{"compound": "Be9 Mo2 Ti1", "space_group": "R-3m, No. 166", "method": "derived from VASP (r2SCAN) and from the RPA on formation and cohesion (on r2SCAN's orbitals)", "RPA–DFT formation energy discrepancy [eV per atom]": 0.02}